Simulation summary

Al(OH)F2 [Pnma]; DFT-PBE; cell volume (Z = 4) 195.8 Å³; volume per atom 9.790 Å³